Calculated properties

- KNaMg₂Cl₆ [C2/c, no. 15]: r²SCAN+rVV10 cell volume V (40 atoms) 1112 Å³
- Ni₁₂AlGaSi₂ [I4/mmm, no. 139]: revTPSS cell volume V (32 atoms) 338.9 Å³
- MgSc₂Au [P4/mmm, no. 123]: r²SCAN cell volume V 83.64 Å³, number of formula units Z 1
- YRuSi [P6̄m2, no. 187]: r²SCAN cell volume V 58.82 Å³, number of formula units Z 1
- HfSi₂ [Fddd, no. 70]: PBE cell volume V 388.8 Å³, number of atoms in the cell 24
- ZrSi₃O₈ [P4̄m2, no. 115]: PBE cell volume V (Z = 1) 122.3 Å³
- In₄Ga₂Sb₅As [P3m1, no. 156]: PET-OMat-S (machine-learned potential) cell volume V (Z = 1) 398.5 Å³
- In₈P₅As₂Sb [R3m, no. 160]: PBEsol cell volume V (hexagonal axes) 1301 Å³, number of formula units Z 3, volume per atom 27.11 Å³
- InSn2Te3 [P-3m1]: LDA cell volume V (Z = 1) 180.3 Å³, volume per atom 30.05 Å³
- NbMn₂Ga [Fm3̄m, no. 225]: MACE-MPA-0 (machine-learned potential) cell volume V 227.1 Å³, number of atoms in the cell 16
- Cu₃Ge [Pm3̄m, no. 221]: r²SCAN cell volume V 49.57 Å³, number of atoms in the cell 4
- ZnHgTe₂ [P4̄m2, no. 115]: PBE cell volume V 132.0 Å³, number of formula units Z 1, volume per atom 33.00 Å³
- LiCuCl₂ [R3̄m, no. 166]: PW91 cell volume V (hexagonal axes) 205.0 Å³, number of formula units Z 3
- AlBr3 [C2/m]: HSE06+D3 cell volume V 449.8 Å³, number of atoms in the cell 16
- CrNbS₂Se₂ [P2/m, no. 10]: rev-vdW-DF2 cell volume V (Z = 1) 117.2 Å³
- Ba5SrTi4O14 [Amm2]: PBEsol cell volume V 660.6 Å³, number of formula units Z 2